Computed values

r²SCAN predicts that Mg2Te3O8 (C2/c, no. 15) has an ω_max of 795 cm-1, a maximum ω_LO(Γ) of 795 cm-1, an average phonon wavenumber of 359 cm-1, a T_D derived from the average phonon frequency of 689 K, a largest phonon DOS gap of 17 cm-1 and a zero-point vibrational energy (ZPVE) of 66.8 meV per atom.
r²SCAN predicts that Bi2MoO6 (Pca21) has an ω_max of 947 cm-1, an average phonon wavenumber of 324 cm-1, a T_D derived from the average phonon frequency of 621 K, a largest phonon DOS gap of 26 cm-1, a zero-point vibrational energy (ZPVE) of 60.2 meV per atom and a specific heat at constant volume at 298 K of 0.291 J g⁻¹ K⁻¹.
r2SCAN+U predicts that InV2O6 (P-1) has an ω_max of 909 cm-1, a maximum ω_LO(Γ) of 906 cm-1, an average phonon wavenumber of 389 cm-1, a T_D derived from the average phonon frequency of 747 K, a largest phonon DOS gap of 21 cm-1 and a zero-point vibrational energy (ZPVE) of 72.4 meV per atom.
r²SCAN predicts that Zr6Pd7Al16 (Fm-3m, no. 225) has an ω_max of 388 cm-1, an average phonon wavenumber of 221 cm-1, a T_D derived from the average phonon frequency of 424 K, a largest phonon DOS gap of 22 cm-1, a zero-point vibrational energy (ZPVE) of 41.1 meV per atom and a specific heat at constant volume at 298 K of 0.377 J g⁻¹ K⁻¹.